r2SCAN predicts that tetragonal Sc12ZrAl3 in P4/mmm, no. 123 has a states at the Fermi level of 0.84 per eV per atom.
r2SCAN gives monoclinic Pd8SnP2 in C2/m, no. 12 a states at the Fermi level of 0.38 per eV per atom.
r2SCAN gives hexagonal Zr6MoBi2 in P-62m, no. 189 a states at the Fermi level of 0.59 per eV per atom.
r2SCAN predicts that Y5Ga3 in P4/ncc has a states at the Fermi level of 0.68 per eV per atom.
r2SCAN gives hexagonal Sc3Mn3Ge2Si in P-62m, no. 189 a states at the Fermi level of 0.57 per eV per atom.
r2SCAN gives tetragonal Y2RhCu3Ge4 in P-4m2, no. 115 a states at the Fermi level of 0.43 per eV per atom.
r2SCAN gives tetragonal CaAu2Ga2 in I4/mmm, no. 139 a states at the Fermi level of 0.42 per eV per atom.
r2SCAN gives cubic PdAu in Pm-3m, no. 221 a states at the Fermi level of 0.62 per eV per atom.
r2SCAN gives tetragonal Pt7AlSi2 in I4/mmm, no. 139 a states at the Fermi level of 0.34 per eV per atom.
r2SCAN gives monoclinic BaGaN in C2/m, no. 12 a states at the Fermi level of 0.24 per eV per atom.
r2SCAN gives tetragonal Pd8P in I4/mmm, no. 139 a states at the Fermi level of 1.18 per eV per atom.
r2SCAN predicts that Mg8Pt in I4/mmm has a states at the Fermi level of 0.32 per eV per atom.
r²SCAN+rVV10 gives monoclinic Sr5Ca2Bi5 in C2/m, no. 12 a states at the Fermi level of 0.27 per eV per atom.
r2SCAN predicts that monoclinic La3Pt2Sn4 in C2/m, no. 12 has a states at the Fermi level of 0.44 per eV per atom.
r2SCAN predicts that tetragonal Pt2NiSn in P4/mmm, no. 123 has a states at the Fermi level of 0.25 per eV per atom.
r2SCAN gives Cu3Au-type Pt3Sn a states at the Fermi level of 0.30 per eV per atom.
r2SCAN predicts that ZrPt5Ga in P4/mmm has a states at the Fermi level of 0.27 per eV per atom.
r2SCAN predicts that tetragonal Sc2WRu5B2 in P4/mbm, no. 127 has a states at the Fermi level of 0.60 per eV per atom.
r2SCAN predicts that orthorhombic TmAsS in Pnma, no. 62 has a states at the Fermi level of 0.009 per eV per atom.
r2SCAN predicts that trigonal Sc2ZrIr2 in P-3m1, no. 164 has a states at the Fermi level of 0.53 per eV per atom.
r2SCAN gives monoclinic Sc2WC2 in C2/c, no. 15 a states at the Fermi level of 0.39 per eV per atom.
r2SCAN gives tetragonal Sc3Mg4Ag in P4/mmm, no. 123 a states at the Fermi level of 0.70 per eV per atom.
r2SCAN predicts that Ba2InO4 in I4/mmm has a states at the Fermi level of 0.36 per eV per atom.
r2SCAN predicts that Tb10Mn13C18 in I-43m has a states at the Fermi level of 0.098 per eV per atom.
r2SCAN gives tetragonal Ta5Rh4Pd in P4/mmm, no. 123 a states at the Fermi level of 0.73 per eV per atom.
r2SCAN gives monoclinic Sr2Zn2Sn in C2/m, no. 12 a states at the Fermi level of 0.32 per eV per atom.
r2SCAN predicts that tetragonal CaRhPt2B in P4/mmm, no. 123 has a states at the Fermi level of 0.095 per eV per atom.
r2SCAN gives tetragonal Y2Pd4CuGa3 in P-4m2, no. 115 a states at the Fermi level of 0.47 per eV per atom.
r2SCAN predicts that orthorhombic YCr2Fe10 in Immm, no. 71 has a states at the Fermi level of 0.51 per eV per atom.
r2SCAN predicts that Zr4GaC3 in P63/mmc has a states at the Fermi level of 0.18 per eV per atom.
r2SCAN gives monoclinic NaAmTiO4 in P21/m, no. 11 a states at the Fermi level of 0.14 per eV per atom.
r2SCAN predicts that Pd12In3Sn in P4/mmm has a states at the Fermi level of 0.68 per eV per atom.